PBEsol+DMFT gives intermetallic CoPd<sub>4</sub>Ga<sub>5</sub> (P4/mmm, no. 123) (in the unit cell of CoPd<sub>4</sub>Al<sub>5</sub>) a Sommerfeld coefficient of 15.34 mJ/(mol K²).

r²SCAN+rVV10 gives Ca2LaZn2Ge2 (R-3m) an energy above hull (E<sub>hull</sub>) of 93 meV/atom, a cohesive energy E<sub>c</sub> of 3.48 eV/atom, a total density of states (TDOS) at E<sub>F</sub> of 0.50 per eV per atom, a bare linear specific-heat coefficient γ<sub>b</sub> of 8.26 mJ/(mol K²) and a D<sub>calc</sub> of 4.51 g/cm^3.

r²SCAN, harmonic predicts that Sc<sub>3</sub>Te<sub>2</sub>Se<sub>2</sub> (C2/m, no. 12) (element: Sc) has an upper-to-lower edge frequency ratio of the lowest phonon band gap (r2SCAN, 1 if no gap) of 1, a zero-point energy (ZPE) calculated with r2SCAN of 27.8 meV/atom, a r2SCAN vibrational entropy at 298 K of 251.3 J/(mol K), a centroid of the Sc-projected phonon DOS calculated with r2SCAN of 181 cm-1, a r²SCAN average force constant of scandium of 94 N/m and a one-dimensional root-mean-square displacement of scandium at 0 K from r2SCAN of 0.0492 angstrom.

r2SCAN meta-GGA gives FeZrGe2 (P4/nmm) an energy above hull (E<sub>hull</sub>) of 0.0 meV/atom, a cohesive energy E<sub>c</sub> of 5.02 eV/atom, a total density of states (TDOS) at E<sub>F</sub> of 0.39 per eV per atom, a bare linear specific-heat coefficient γ<sub>b</sub> of 3.68 mJ/(mol K²) and a D<sub>calc</sub> of 7.29 g/cm^3.

r2SCAN meta-GGA predicts that intermetallic Hf<sub>3</sub>Pd<sub>2</sub>Pt (P2<sub>1</sub>/m, no. 11) has an energy above hull (E<sub>hull</sub>) of 5 meV/atom, a cohesive energy E<sub>c</sub> of 6.36 eV/atom, a total density of states (TDOS) at E<sub>F</sub> of 0.62 per eV per atom, a bare linear specific-heat coefficient γ<sub>b</sub> of 8.76 mJ/(mol K²), a D<sub>calc</sub> of 14.08 g/cm^3 and a formation energy per atom including spin-orbit coupling of -0.865 eV/atom.

r2SCAN meta-GGA predicts that intermetallic TiVMn<sub>2</sub> (P4/mmm, no. 123) has an energy above hull (E<sub>hull</sub>) of 6 meV/atom, a cohesive energy E<sub>c</sub> of 4.13 eV/atom, a total density of states (TDOS) at E<sub>F</sub> of 0.65 per eV per atom, a bare linear specific-heat coefficient γ<sub>b</sub> of 6.12 mJ/(mol K²) and a D<sub>calc</sub> of 6.45 g/cm^3.

PBEsol+DMFT predicts that TaCrB4 (P6/mmm) has a Sommerfeld coefficient of 15.264 mJ/(mol K²).

r2SCAN meta-GGA predicts that the hafnium silicide Hf<sub>3</sub>Si (I4/mmm, no. 139) has an energy above hull (E<sub>hull</sub>) of 323 meV/atom, a cohesive energy E<sub>c</sub> of 6.21 eV/atom, a total density of states (TDOS) at E<sub>F</sub> of 0.51 per eV per atom, a bare linear specific-heat coefficient γ<sub>b</sub> of 4.84 mJ/(mol K²), a D<sub>calc</sub> of 11.95 g/cm^3 and a formation energy per atom including spin-orbit coupling of -0.269 eV/atom.

PBEsol+DMFT gives YCu2O4 (I41/a) (+1.5% biaxial strain in the (001) plane) a Sommerfeld coefficient of 18.543 mJ/(mol K²).

r²SCAN+rVV10 gives a-Sb<sub>47</sub>Te<sub>53</sub> (remark: a learned potential made the glass) a vibrational entropy at 300 K of 6.10 k_B per atom and a zero-point energy (ZPE) of 16.8 meV/atom.

r2SCAN meta-GGA gives Sc<sub>4</sub>PSe<sub>3</sub> (I4/mmm, no. 139) an energy above hull (E<sub>hull</sub>) of 23 meV/atom, a cohesive energy E<sub>c</sub> of 5.22 eV/atom, a total density of states (TDOS) at E<sub>F</sub> of 0.41 per eV per atom, a bare linear specific-heat coefficient γ<sub>b</sub> of 7.68 mJ/(mol K²) and a D<sub>calc</sub> of 4.65 g/cm^3.

r2SCAN meta-GGA predicts that intermetallic Rh<sub>4</sub>PtZn<sub>2</sub>Sn (P4/mmm, no. 123) has an energy above hull (E<sub>hull</sub>) of 103 meV/atom, a cohesive energy E<sub>c</sub> of 4.54 eV/atom, a total density of states (TDOS) at E<sub>F</sub> of 0.47 per eV per atom, a bare linear specific-heat coefficient γ<sub>b</sub> of 8.80 mJ/(mol K²), a D<sub>calc</sub> of 12.21 g/cm^3 and a formation energy per atom including spin-orbit coupling of -0.334 eV/atom.

r2SCAN meta-GGA predicts that the yttrium nickel silicide Y<sub>3</sub>Ni<sub>5</sub>Si (Imma, no. 74) has an energy above hull (E<sub>hull</sub>) of 49 meV/atom, a cohesive energy E<sub>c</sub> of 4.96 eV/atom, a total density of states (TDOS) at E<sub>F</sub> of 0.58 per eV per atom, a bare linear specific-heat coefficient γ<sub>b</sub> of 12.42 mJ/(mol K²) and a D<sub>calc</sub> of 6.67 g/cm^3.

r²SCAN+rVV10 gives the manganese tantalum sulfide MnTa<sub>2</sub>S<sub>5</sub> (Cmcm, no. 63) an energy above hull (E<sub>hull</sub>) of 132 meV/atom, a cohesive energy E<sub>c</sub> of 5.50 eV/atom, a total density of states (TDOS) at E<sub>F</sub> of 0.18 per eV per atom, a bare linear specific-heat coefficient γ<sub>b</sub> of 3.36 mJ/(mol K²), a D<sub>calc</sub> of 5.83 g/cm^3 and a formation energy per atom including spin-orbit coupling of -1.059 eV/atom.

r2SCAN meta-GGA predicts that magnesium boronitride (Mg3BN3) (P4/mmm, no. 123) (at 5 GPa) has an absolute entropy at 298.15 K of 97.58 J/(mol K).

r2SCAN meta-GGA predicts that scheelite lutetium orthoniobate (LuNbO4) has a S<sub>vib</sub> at 50 K of 9.6 J/(mol K), a S<sub>vib</sub> at 100 K of 34.2 J/(mol K), a S<sub>vib</sub> at 200 K of 82.8 J/(mol K), a S<sub>vib</sub> at 298 K of 124.2 J/(mol K), a S<sub>vib</sub> at 600 K of 213.0 J/(mol K) and a S<sub>vib</sub> at 1000 K of 285.6 J/(mol K).

r²SCAN+rVV10 predicts that the lanthanum ruthenium telluride La<sub>3</sub>RuTe (Pnma, no. 62) has an energy above hull (E<sub>hull</sub>) of 10 meV/atom, a cohesive energy E<sub>c</sub> of 5.28 eV/atom, a total density of states (TDOS) at E<sub>F</sub> of 0.81 per eV per atom, a bare linear specific-heat coefficient γ<sub>b</sub> of 9.50 mJ/(mol K²), a D<sub>calc</sub> of 7.11 g/cm^3 and a formation energy per atom including spin-orbit coupling of -0.900 eV/atom.

r2SCAN meta-GGA gives the barium platinum oxide Ba<sub>3</sub>Pt<sub>2</sub>O<sub>9</sub> (R-3c, no. 167) a S<sub>vib</sub> at 50 K of 42 J/(mol K), a S<sub>vib</sub> at 100 K of 119 J/(mol K), a S<sub>vib</sub> at 200 K of 255 J/(mol K), a S<sub>vib</sub> at 298 K of 361 J/(mol K), a S<sub>vib</sub> at 600 K of 580 J/(mol K) and a S<sub>vib</sub> at 1000 K of 752 J/(mol K).

r2SCAN meta-GGA predicts that the thallium samarium tungsten oxide TlSmW<sub>2</sub>O<sub>8</sub> (C2/c, no. 15) has a heat capacity at 50 K and constant volume of 56 J/(mol K), a heat capacity at 100 K and constant volume of 114 J/(mol K), a heat capacity at 200 K and constant volume of 188 J/(mol K), a heat capacity at 298 K and constant volume of 228 J/(mol K), a heat capacity at 600 K and constant volume of 275 J/(mol K) and a heat capacity at 1000 K and constant volume of 290 J/(mol K).

r2SCAN meta-GGA gives the calcium yttrium silicide CaY<sub>2</sub>Si<sub>2</sub> (P4/mbm, no. 127) an energy above hull (E<sub>hull</sub>) of 31 meV/atom, a cohesive energy E<sub>c</sub> of 4.65 eV/atom, a total density of states (TDOS) at E<sub>F</sub> of 0.34 per eV per atom, a bare linear specific-heat coefficient γ<sub>b</sub> of 4.05 mJ/(mol K²) and a D<sub>calc</sub> of 3.76 g/cm^3.

r2SCAN meta-GGA gives the lanthanum iridium phosphide LaIrP (P2<sub>1</sub>3, no. 198) an energy above hull (E<sub>hull</sub>) of 0.0 meV/atom, a cohesive energy E<sub>c</sub> of 6.17 eV/atom, a total density of states (TDOS) at E<sub>F</sub> of 0.43 per eV per atom, a bare linear specific-heat coefficient γ<sub>b</sub> of 3.03 mJ/(mol K²), a D<sub>calc</sub> of 9.57 g/cm^3 and a formation energy per atom including spin-orbit coupling of -1.350 eV/atom.

r2SCAN meta-GGA gives Heusler ScPd2In (Fm-3m) an energy above hull (E<sub>hull</sub>) of 0.0 meV/atom, a cohesive energy E<sub>c</sub> of 4.54 eV/atom, a total density of states (TDOS) at E<sub>F</sub> of 0.48 per eV per atom, a bare linear specific-heat coefficient γ<sub>b</sub> of 4.48 mJ/(mol K²) and a D<sub>calc</sub> of 8.88 g/cm^3.

r2SCAN meta-GGA gives the ytterbium iron phosphide YbFe<sub>5</sub>P<sub>3</sub> (Pnma, no. 62) an energy above hull (E<sub>hull</sub>) of 0.0 meV/atom, a cohesive energy E<sub>c</sub> of 4.54 eV/atom, a total density of states (TDOS) at E<sub>F</sub> of 0.50 per eV per atom, a bare linear specific-heat coefficient γ<sub>b</sub> of 10.71 mJ/(mol K²), a D<sub>calc</sub> of 7.64 g/cm^3 and a formation energy per atom including spin-orbit coupling of -0.606 eV/atom.

r2SCAN meta-GGA predicts that the yttrium hafnium indium nitride Y<sub>2</sub>HfInN (P4/mmm, no. 123) has an energy above hull (E<sub>hull</sub>) of 112 meV/atom, a cohesive energy E<sub>c</sub> of 5.37 eV/atom, a total density of states (TDOS) at E<sub>F</sub> of 0.54 per eV per atom, a bare linear specific-heat coefficient γ<sub>b</sub> of 6.35 mJ/(mol K²), a D<sub>calc</sub> of 7.76 g/cm^3 and a formation energy per atom including spin-orbit coupling of -1.016 eV/atom.

r2SCAN meta-GGA predicts that PdPtAgAl (P4mm) has an energy above hull (E<sub>hull</sub>) of 14 meV/atom, a cohesive energy E<sub>c</sub> of 4.72 eV/atom, a total density of states (TDOS) at E<sub>F</sub> of 0.25 per eV per atom, a bare linear specific-heat coefficient γ<sub>b</sub> of 2.36 mJ/(mol K²), a D<sub>calc</sub> of 11.97 g/cm^3 and a formation energy per atom including spin-orbit coupling of -0.642 eV/atom.

first-order quasi-harmonic phonons in HSE06 (with r²SCAN's k-mesh correction) predicts that Y<sub>2</sub>Sc<sub>4</sub>Si<sub>6</sub>O<sub>21</sub> (C2, no. 5) has a Reuss bound on the bulk modulus at 300 K calculated with the HSE06 hybrid functional of 157.0 GPa, a HSE06 average coefficient of linear thermal expansion between 300 and 1000 K of 4.3 ppm/K, an orientationally averaged CLTE at T = 300 K calculated with HSE06 of 3.0 ppm/K, an average Grüneisen parameter at 300 K (HSE06) of 0.62, a constant-pressure heat capacity C<sub>p</sub> at 300 K (HSE06) of 554 J/(mol K) and a (∂P/∂T)_V at 300 K (HSE06) of 1.43 MPa/K.

PET-MAD, harmonic, at constant volume, on a structure that the potential relaxed and DFT didn't gives MgZrAs<sub>2</sub>Se<sub>6</sub> (P-3m1, no. 164) a harmonic heat capacity at 298 K by a learned potential of 240 J/(mol K).

r2SCAN meta-GGA predicts that intermetallic Ti<sub>5</sub>Nb<sub>2</sub>Rh (Fmm2, no. 42) has an energy above hull (E<sub>hull</sub>) of 92 meV/atom, a cohesive energy E<sub>c</sub> of 5.37 eV/atom, a total density of states (TDOS) at E<sub>F</sub> of 1.30 per eV per atom, a bare linear specific-heat coefficient γ<sub>b</sub> of 24.56 mJ/(mol K²) and a D<sub>calc</sub> of 6.63 g/cm^3.

r2SCAN meta-GGA gives Au6Sn2Bi (C2/c) an energy above hull (E<sub>hull</sub>) of 62 meV/atom, a cohesive energy E<sub>c</sub> of 3.26 eV/atom, a total density of states (TDOS) at E<sub>F</sub> of 0.34 per eV per atom, a bare linear specific-heat coefficient γ<sub>b</sub> of 7.20 mJ/(mol K²), a D<sub>calc</sub> of 13.63 g/cm^3 and a formation energy per atom including spin-orbit coupling of 0.020 eV/atom.

PBEsol+DMFT predicts that the iron ruthenium phosphide Fe<sub>3</sub>RuP<sub>4</sub> (C2, no. 5) has a Sommerfeld coefficient of 13.744 mJ/(mol K²).

r2SCAN meta-GGA gives the strontium palladium platinum germanide SrPdPtGe<sub>2</sub> (I-4m2, no. 119) an energy above hull (E<sub>hull</sub>) of 35 meV/atom, a cohesive energy E<sub>c</sub> of 4.64 eV/atom, a total density of states (TDOS) at E<sub>F</sub> of 0.52 per eV per atom, a bare linear specific-heat coefficient γ<sub>b</sub> of 6.10 mJ/(mol K²), a D<sub>calc</sub> of 8.88 g/cm^3 and a formation energy per atom including spin-orbit coupling of -0.761 eV/atom.

r2SCAN meta-GGA predicts that the neptunium americium oxide NpAm<sub>6</sub>O<sub>12</sub> (R-3, no. 148) has a heat capacity at 50 K and constant volume of 95 J/(mol K), a heat capacity at 100 K and constant volume of 203 J/(mol K), a heat capacity at 200 K and constant volume of 346 J/(mol K), a heat capacity at 298 K and constant volume of 407 J/(mol K), a heat capacity at 600 K and constant volume of 454 J/(mol K) and a heat capacity at 1000 K and constant volume of 467 J/(mol K).